GaO in Imm2 by hybrid DFT (HSE06) -> theoretical minimum vertical gap between the valence and conduction bands 2.69 eV, theoretical band gap with SOC 2.67 eV, D$_{calc}$ 4.60 g/cm^3, energy relative to competing phases 26 meV per atom
RbSb in P2$_{1}$2$_{1}$2$_{1}$ by rev-vdW-DF2 -> theoretical minimum vertical gap between the valence and conduction bands 0.57 eV [experiment: band gap = 0.88 eV]
AuCsH$_{4}$ in C2/c by hybrid DFT (HSE06) -> theoretical minimum vertical gap between the valence and conduction bands 5.05 eV, theoretical band gap with SOC 4.71 eV, theoretical SOC-corrected minimum direct gap 4.94 eV
Tl$_{3}$CsBr$_{8}$ in P$\bar{3}$m1 by hybrid DFT (HSE06) -> theoretical minimum vertical gap between the valence and conduction bands 2.44 eV, theoretical band gap with SOC 2.24 eV, theoretical SOC-corrected minimum direct gap 2.28 eV
Sn$_{2}$Be$_{2}$As$_{3}$P in C2 by hybrid DFT (HSE06) -> theoretical minimum vertical gap between the valence and conduction bands 1.54 eV
CrYGeO$_{5}$ in Pbam by r2SCAN+U -> theoretical minimum vertical gap between the valence and conduction bands 3.51 eV
zinc-blende ZnSe in F$\bar{4}$3m by hybrid DFT (HSE06) -> theoretical minimum vertical gap between the valence and conduction bands 2.42 eV, theoretical band gap with SOC 2.28 eV [experiment: band gap = 2.6 eV (0 K), band gap = 2.7 eV (zincblende, 298 K)]
C$_{6}$H$_{15}$NO$_{8}$ in P2$_{1}$ by hybrid DFT (HSE06) -> theoretical minimum vertical gap between the valence and conduction bands 6.47 eV, theoretical band gap with SOC 6.35 eV